## Na4MnCl6F [I-4m2]
DFT-HSE06 results
largest unsigned sphere-projected magnetic moment among manganese sites: 3.75 μ_B

## K$_{3}$AuGe$_{4}$ [Pmmn, no. 59]
HSE06 + SOC results
intrinsic electrical conductivity in the a direction divided by the relaxation time at 600 K: 0.00014 ×10¹⁸ per Ω m s
intrinsic electrical conductivity in the a direction divided by the relaxation time at 900 K: 0.0084 ×10¹⁸ per Ω m s
intrinsic b-axis conductivity normalised by the relaxation time τ at 600 K: 5.2e-05 ×10¹⁸ per Ω m s
intrinsic b-axis conductivity normalised by the relaxation time τ at 900 K: 0.0034 ×10¹⁸ per Ω m s
intrinsic σ/τ along c at 600 K: 0.00047 ×10¹⁸ per Ω m s
intrinsic σ/τ along c at 900 K: 0.034 ×10¹⁸ per Ω m s

## CsCdBr3 [P63/mmc], interstitial Cs
r2SCAN+rVV10 with HSE06 band edges results
remark: further charges may be stable
E$_{ZPL}$ (hole capture, initial charge 0): 2.92 eV
lattice relaxation energy for hole capture by the 0 charge state: 1.20 eV
mean phonon energy of the q → q + 1 hole-capture transition with q = 0: 14 meV
lower bound on the HR factor for hole capture at charge 0: 87.7
classical barrier height E$_{b}$ for nonradiative h⁺ capture at q = 0: 0.62 eV
PL peak position for radiative hole capture by the 0 charge state: 1.72 eV

## cinnabar (HgS) [P3221], +4.5% shear strain between [1-100] and [11-20]
MS0 results
directional harmonic mean hole mass ⟨1/m$_{h}$*⟩⁻¹: 1.032 m₀

## In$_{6}$O$_{3}$N$_{2}$ [C2/m, no. 12]
DFT-r2SCAN results
ΔH$_{f}$: -0.49 eV atom⁻¹

## Sc$_{4}$RhPdGa$_{2}$ [R$\bar{3}$m, no. 166]
DFT-r2SCAN results
real part of the dielectric function at 633 nm: 0.78
imaginary dielectric function ε$_{2}$(633 nm): 7.0

## Ca4S3Cl2 [C2/m]
r2SCAN + SOC results
magnitude of the valence-band spin splitting: 0.00 meV
k-linear spin-splitting coefficient of the valence band: 0.00 eV Å
spin-splitting energy ΔE (CB): 0.00 meV
linear spin-splitting coefficient of the conduction band: 0.00 eV Å

## AgMnSeF$_{2}$ [P4/mmm, no. 123]
DFT-r2SCAN results
B$_{0}$: 73 GPa

## Cs$_{3}$Cu$_{6}$Ti$_{2}$ReTe$_{4}$Se$_{8}$ [P1, no. 1]
DFT-HSE06 results
calculated electronic band gap: 0.53 eV

## Ba$_{2}$BiRuO$_{6}$ [Fm$\bar{3}$m, no. 225]
DFT-HSE06 results
calculated electronic band gap: 1.49 eV

## PdPtTe2 [Pmmm]
DFT-HSE06 results
DOS near E$_{F}$ (about ±0.2 eV): 0.084 states/eV per atom

## Sc$_{9}$MgZr$_{2}$ [P4/mmm, no. 123]
DFT-r2SCAN results
density of electronic states at ε$_{F}$: 1.12 per eV per atom

## BaLa$_{2}$Mn$_{3}$N$_{6}$ [C2, no. 5]
DFT-r2SCAN results
calculated electronic band gap: 0.12 eV

## Bi2Ga2Al2O9 [Pbam]
r2SCAN+U results
ΔH$_{f}$: -2.33 eV atom⁻¹

## Ba$_{2}$Al$_{3}$Si [Pmm2, no. 25]
DFT-r2SCAN results
elastic constant C$_{44}$: 29.8 GPa
elastic constant C$_{55}$: 41.2 GPa
elastic constant C$_{66}$: 30.4 GPa

## R-3 Pd20Te7(01-12) on Fd-3m Ge(100)
r2SCAN+rVV10 results
shortest film–substrate distance: 2.42 Å
interface dipole: 0.17 eV

## TiNb$_{2}$Mo [P4/mmm, no. 123]
DFT-r2SCAN results
volume per atom: 17.1 Å3/atom

## WFe$_{2}$ [Fd$\bar{3}$m, no. 227]
DFT-r2SCAN results
450 nm reflectance: 58 %
550 nm reflectance: 60 %
633 nm reflectance: 57 %
650 nm reflectance: 56 %

## PtGe4 [Ccce]
DFT-r2SCAN results
volume per atom: 17.8 Å3/atom

## K$_{3}$CeSc$_{3}$Se$_{8}$ [R$\bar{3}$m, no. 166]
r2SCAN+rVV10 results
E$_{hull}$: 27 meV/atom
E$_{coh}$: 4.63 eV atom⁻¹
mass density: 4.06 g/cc

## Rb$_{2}$TaCl$_{6}$ [I4/mmm, no. 139]
r2SCAN+rVV10 results
electron density-of-states effective mass: 2.8 m₀
N$_{c}$ at 300 K: 1.2e+20 per cm³
E(next same-spin CB) − E(lowest CB): 0.05 eV
hole effective mass m$_{p}$*: 43 m₀
hole DOS mass m$_{dh}$: 14 m₀
valence band effective density of states N$_{v}$ at 300 K: 1.3e+21 per cm³

## NaLaTe$_{2}$O$_{6}$ [C2/c, no. 15]
DFT-r2SCAN results
EFG V$_{zz}$ (Na): -1.38 ×10²¹ V/m²
sodium electric field gradient (EFG) asymmetry parameter: 0.15
magnitude of the Na quadrupole coupling constant: 3.48 MHz
highest-frequency Na NQR line: 1.75 MHz
EFG V$_{zz}$ (La): -7.43 ×10²¹ V/m²
lanthanum electric field gradient (EFG) asymmetry parameter: 0.40

## SrCaPd2Ga2 [P-3m1]
DFT-r2SCAN results
elastic constant C$_{11}$: 104 GPa
elastic constant C$_{12}$: 80.9 GPa
elastic constant C$_{13}$: 47.9 GPa
elastic constant C$_{33}$: 41.6 GPa
elastic constant C$_{44}$: 22.7 GPa
elastic constant C$_{14}$: 0.7 GPa

## ZrTaAs [I4/mmm]
DFT-r2SCAN results
interband imaginary permittivity ε″ at 0.5 eV: 45
interband imaginary permittivity ε″ at 0.75 eV: 32
interband imaginary permittivity ε″ at 1 eV: 37
interband imaginary permittivity ε″ at 1.25 eV: 31
interband imaginary permittivity ε″ at 1.5 eV: 24
interband imaginary permittivity ε″ at 2 eV: 22

## Ti$_{4}$Ta$_{2}$C$_{5}$ [C2/m, no. 12]
DFT-r2SCAN results
450 nm reflectance: 44 %
550 nm reflectance: 48 %
633 nm reflectance: 50 %
650 nm reflectance: 50 %

## Sc$_{8}$C$_{3}$O$_{3}$N [R$\bar{3}$m, no. 166]
DFT-r2SCAN results
ΔH$_{f}$: -2.00 eV atom⁻¹

## Rb$_{2}$Si$_{2}$S$_{5}$ [C2/c, no. 15]
r2SCAN+rVV10 results
root-mean-square displacement of Rb along one axis at 298 K: 0.172 Å
root-mean-square displacement of Si along one axis at 298 K: 0.130 Å
root-mean-square displacement of S along one axis at 298 K: 0.149 Å

## MgAg$_{3}$Zn$_{4}$ [Immm, no. 71]
DFT-r2SCAN results
elastic constant C$_{44}$: 53.9 GPa
elastic constant C$_{55}$: 50.3 GPa
elastic constant C$_{66}$: 53.4 GPa

## Ta$_{2}$PdRh$_{3}$Al$_{2}$ [I4mm, no. 107]
SCAN+rVV10 results
DOS near E$_{F}$ (about ±0.4 eV): 0.356 states/eV per atom
mixing enthalpy with respect to P4/mmm TaRh$_{2}$Al and P4/mmm TaPd$_{2}$Al: -14.27 meV/atom

## Sr$_{4}$Ta$_{2}$O$_{9}$ [P6$_{3}$/m, no. 176], lanthanum dopant on a strontium site (LaSr), site 2b at 0 0 0, in the growth that favours it most
r2SCAN with HSE06 band edges results
remark: further charges may be stable
defect formation energy with E$_{F}$ halfway between the VBM and CBM: -1.20 eV

## MgMn$_{2}$(PO$_{4}$)$_{2}$F$_{2}$ [P1, no. 1]
r2SCAN+U results
ΔH$_{f}$: -2.58 eV atom⁻¹

## Ca$_{2}$Pt$_{3}$O$_{8}$ [R$\bar{3}$m, no. 166], yttrium dopant on a calcium site (YCa)
DFT-HSE06 results
remark: further charges may be stable
(+/0) donor level above the valence band: 2.04 eV
(+/0) donor level below the conduction band: 0.87 eV